AsGa₅In₃P₇ (Pmm2, orthorhombic) by r²SCAN → cell length a 3.980 Å, lattice parameter b 3.986 Å, c 22.72 Å
Ac₂HfN₂Se₂ (I4/mmm, tetragonal) by revTPSS → formation energy from the elements -1.91 eV atom⁻¹
CaSc₂Rh₃ intermetallic (P4/mmm, tetragonal) by r²SCAN → average volume per atom 17.5 Å3/atom
Ce₂Ni₃AuSn₄ intermetallic (P-4m2, tetragonal) by r²SCAN → shortest Ni–Sn bond length 2.48 Å, shortest Au–Sn bond length 2.68 Å, shortest Ce–Sn bond length 3.36 Å
zirconium titanium palladium antimonide Zr₂TiPd₄Sb₄ (I-42m, tetragonal) by r²SCAN → zirconium 4d occupation number per atom 3.0, centroid of the occupied Zr 4d PDOS (E_VBM = 0) -2.53 eV, titanium 3d occupation number per atom 2.8, centroid of the occupied Ti 3d PDOS (E_VBM = 0) -1.84 eV, palladium 4d occupation number per atom 9.2, centroid of the occupied Pd 4d PDOS (E_VBM = 0) -3.91 eV
Ta₃W₆NbCo₂ intermetallic (Immm, orthorhombic) by PET-OMat-S (machine-learned potential) → lowest optical phonon frequency at Γ (imaginary shown as negative) 97.05 1/cm
glassy Se₀.₄₉Te₀.₄₅Ge₀.₀₆ by r2SCAN+rVV10 (remark: a learned potential made the glass; this method failed its lab check; its conductivities tend to be low) → harmonic Allen-Feldman heat conductivity at room temperature 0.135 W/(m·K), heat diffusivity at room temperature 0.112 mm²/s
La₅Li₅N₁₂Si₄ (P-4b2, tetragonal), point defect Hᵢ, under the most favorable growth conditions for the defect by r2SCAN with HSE06 band edges (remark: further charges may be stable) → formation energy (EF = Eg/2) 0.59 eV